Within r2SCAN, Ca2PdIn6 (space group P-3m1) is found to have a real relative permittivity (n² − k²) at 633 nm of -14 and an ε_2 at 633 nm of 14.
Within r2SCAN, NbVZn₄ (space group F4̄3m, #216) is found to have a real relative permittivity (n² − k²) at 633 nm of 3.7 and an ε_2 at 633 nm of 28.
Mo₄P₃ (space group Pnma, #62) was studied in r2SCAN, where its real relative permittivity (n² − k²) at 633 nm equals 4.6 and its ε_2 at 633 nm equals 24.
Within r2SCAN, Ni4PtGa3 (space group Pmma) is found to have a real relative permittivity (n² − k²) at 633 nm of -7.1 and an ε_2 at 633 nm of 17.
B2 HfCo (space group Pm-3m) was studied in r2SCAN, where its real relative permittivity (n² − k²) at 633 nm equals 9.7 and its ε_2 at 633 nm equals 13.
Within r2SCAN, Hg₄CdF₁₂ (space group I4/mmm, #139) is found to have a real relative permittivity (n² − k²) at 633 nm of 1.7 and an ε_2 at 633 nm of 0.64.
Po₂Se₃ (space group C2/m, #12) was studied in r2SCAN+rVV10, where its real relative permittivity (n² − k²) at 633 nm equals -6.8 and its ε_2 at 633 nm equals 48.
Within r2SCAN, ordered Sc₂SbTe₀.₅Se₀.₅ (space group P2/m, #10) is found to have a real relative permittivity (n² − k²) at 633 nm of 5.8 and an ε_2 at 633 nm of 8.8.
Within r2SCAN, Zr₄RhCu (space group Cmmm, #65) is found to have a real relative permittivity (n² − k²) at 633 nm of -5.0 and an ε_2 at 633 nm of 30.
Ca₃Y₃Pt₄ (space group Amm2, #38) was studied in r2SCAN, where its real relative permittivity (n² − k²) at 633 nm equals -4.6 and its ε_2 at 633 nm equals 12.
HfFeCoSn (space group F-43m) was studied in r2SCAN, where its real relative permittivity (n² − k²) at 633 nm equals 11 and its ε_2 at 633 nm equals 14.
Within r2SCAN, AgZn₃ (space group P6̄m2, #187) is found to have a real relative permittivity (n² − k²) at 633 nm of -19 and an ε_2 at 633 nm of 31.
Within r2SCAN, YMg₈Ag₄ (space group I4/mmm, #139) is found to have a real relative permittivity (n² − k²) at 633 nm of -9.7 and an ε_2 at 633 nm of 11.
Within r2SCAN, MnNi6Ir (space group P4/mmm) is found to have a real relative permittivity (n² − k²) at 633 nm of -9.9 and an ε_2 at 633 nm of 27.
Within r2SCAN, TlMnTeO₆ (space group P312, #149) is found to have a real relative permittivity (n² − k²) at 633 nm of 5.3 and an ε_2 at 633 nm of 4.5.
Within r2SCAN+rVV10, Y₄SiTeSe₂ (space group P2/m, #10) is found to have a real relative permittivity (n² − k²) at 633 nm of 4.1 and an ε_2 at 633 nm of 7.5.
Within r2SCAN, CaLaCu4 (space group Immm) is found to have a real relative permittivity (n² − k²) at 633 nm of -9.2 and an ε_2 at 633 nm of 10.
Within r2SCAN, ordered Hf₀.₅Zr₀.₅Ga (space group Amm2, #38) is found to have a real relative permittivity (n² − k²) at 633 nm of 2.6 and an ε_2 at 633 nm of 16.
LaAg₃Si₂ (space group C2/m, #12) was studied in r2SCAN, where its real relative permittivity (n² − k²) at 633 nm equals 2.5 and its ε_2 at 633 nm equals 15.
Within r2SCAN, LaCo₂Al (space group P6₃/mmc, #194) is found to have a real relative permittivity (n² − k²) at 633 nm of -6.7 and an ε_2 at 633 nm of 17.
Within r2SCAN, ZrCoBN (space group P4/nmm, #129) is found to have a real relative permittivity (n² − k²) at 633 nm of 9.1 and an ε_2 at 633 nm of 17.
Pt₂AlCrO₈ (space group Immm, #71) was studied in r2SCAN, where its real relative permittivity (n² − k²) at 633 nm equals 6.1 and its ε_2 at 633 nm equals 2.7.
Within r2SCAN, pyrochlore Eu₂Ru₂O₇ is found to have a real relative permittivity (n² − k²) at 633 nm of 6.1 and an ε_2 at 633 nm of 4.8.
Within r2SCAN, Ni₈SbAs₂ (space group C2/m, #12) is found to have a real relative permittivity (n² − k²) at 633 nm of -3.6 and an ε_2 at 633 nm of 20.